* Co-Pt compound CoPt3 [Cmmm, no. 65]: r2SCAN meta-GGA incompressibility 245 GPa
* TiTa2Al2 [P4/mbm], on the lattice of TiMo2Al2: SevenNet-l3i5 (machine-learned potential) (remark: doubtful: it relaxed to a cell whose proportions differ from the given one's by over 8%) incompressibility 202 GPa
* BaYS2F [P4/mmm]: PET-MAD-S 1.6+D3(BJ) (machine-learned potential) incompressibility 67 GPa
* LuScV2O8 [I-4m2]: HISS incompressibility 162 GPa
* Y4AlSe3 (yttrium aluminum selenide) [Pm-3m, no. 221]: r2SCAN meta-GGA incompressibility 73 GPa
* Pd-Au-In compound Pd5AuIn4 [P4/mmm, no. 123]: r2SCAN meta-GGA incompressibility 140 GPa
* trirutile Ta2VO6: r2SCAN+U incompressibility 206 GPa
* V-Mo-Ru compound V3MoRu [C2/m, no. 12]: r2SCAN meta-GGA incompressibility 246 GPa
* Cu2BeSiTe4 [I-42m, no. 121]: r2SCAN+rVV10 incompressibility 62 GPa
* La2AgAl5 [Cmcm]: r2SCAN meta-GGA incompressibility 70 GPa
* Na3Al(HPO4)(PO4)(OH) [C2/m]: r2SCAN meta-GGA incompressibility 66 GPa
* CeCu2Si2 (cerium copper silicide) [I4/mmm, no. 139]: PBEsol, Reuss's bound at 300 K, on the crystal relaxed again in that incompressibility 121 GPa; vs lab value: bulk modulus 125 GPa